When MoCoNi2 (I-4m2) is calculated with r²SCAN, the C11 is 319 GPa, the C12 is 180 GPa, the C13 is 195 GPa, the C33 is 338 GPa, the C44 is 156 GPa and the C66 is 113 GPa. We ran r²SCAN on Y2ScIr2 intermetallic (C2/m, #12) and found that its C44 is 39.9 GPa, its C55 is 37.9 GPa, its C66 is 35.2 GPa, its C15 is 4.3 GPa, its C25 is -6.1 GPa and its C35 is -5.3 GPa. We ran r²SCAN+U on CaV(BO3)2 (P-1, #2) and found that its C44 is 49.1 GPa, its C55 is 48.9 GPa, its C66 is 79.7 GPa, its C14 is 23.0 GPa, its C15 is 17.0 GPa and its C16 is -23.6 GPa. We ran r²SCAN on NaHF2 (Pnnm) and found that its C11 is 64.1 GPa, its C12 is 31.9 GPa, its C13 is 27.4 GPa, its C22 is 67.1 GPa, its C23 is 18.5 GPa and its C33 is 50.9 GPa. When zinc phosphorus triselenide (R-3, #148) is calculated with r²SCAN+rVV10, the C11 is 107 GPa, the C12 is 37.9 GPa, the C13 is 8.0 GPa, the C33 is 31.9 GPa, the C44 is 7.7 GPa and the C14 is -0.1 GPa. We ran r²SCAN+rVV10 on C10H18N2O7Zn (P-1) and found that its C11 is 30.7 GPa, its C12 is 22.2 GPa, its C13 is 16.7 GPa, its C22 is 113 GPa, its C23 is 16.8 GPa and its C33 is 28.1 GPa. We ran r²SCAN on MnCo5Zn2 (I4/mmm) and found that its C11 is 330 GPa, its C12 is 45.8 GPa, its C13 is 129 GPa, its C33 is 232 GPa, its C44 is 131 GPa and its C66 is 51.6 GPa. When CuMg6ZnO8 (P4/mmm) is calculated with r²SCAN, the C11 is 293 GPa, the C12 is 112 GPa, the C13 is 114 GPa, the C33 is 303 GPa, the C44 is 136 GPa and the C66 is 134 GPa. We ran r²SCAN on GaSnO(BO3) (Pnma, #62) and found that its C11 is 97.7 GPa, its C12 is 54.6 GPa, its C13 is 63.9 GPa, its C22 is 250 GPa, its C23 is 77.2 GPa and its C33 is 119 GPa. We ran r²SCAN on praseodymium magnesium carbide (Pr6Mg23C) (Fm-3m, #225) and found that its C11 is 63.0 GPa, its C12 is 31.7 GPa and its C44 is 35.6 GPa. We ran r²SCAN on copper magnesium iridium oxide (CuMg2IrO6) (P1, #1) and found that its C44 is 59.3 GPa, its C55 is 76.8 GPa, its C66 is 78.5 GPa, its C14 is -0.6 GPa, its C15 is 1.3 GPa and its C16 is 7.5 GPa. We ran r²SCAN on Ca2Ir2Sn3 intermetallic (C2/m, #12) and found that its C44 is 62.7 GPa, its C55 is 44.9 GPa, its C66 is 33.8 GPa, its C15 is 6.0 GPa, its C25 is 2.7 GPa and its C35 is 28.8 GPa. When La2MnPt3Ge4 (P-4m2) is calculated with r²SCAN, the C11 is 190 GPa, the C12 is 70.6 GPa, the C13 is 101 GPa, the C33 is 170 GPa, the C44 is 53.5 GPa and the C66 is 34.7 GPa. When Fe3Al2B2 (P2/m) is calculated with r²SCAN, the C11 is 303 GPa, the C12 is 83.2 GPa, the C13 is 130 GPa, the C22 is 351 GPa, the C23 is 83.4 GPa and the C33 is 343 GPa. When SrPd3 intermetallic (R-3m, #166) is calculated with r²SCAN, the C11 is 154 GPa, the C12 is 83.4 GPa, the C13 is 74.2 GPa, the C33 is 164 GPa, the C44 is 35.7 GPa and the C14 is 6.3 GPa. When V2Al3 intermetallic (C2/m, #12) is calculated with r²SCAN, the C11 is 274 GPa, the C12 is 96.3 GPa, the C13 is 51.0 GPa, the C22 is 204 GPa, the C23 is 130 GPa and the C33 is 233 GPa.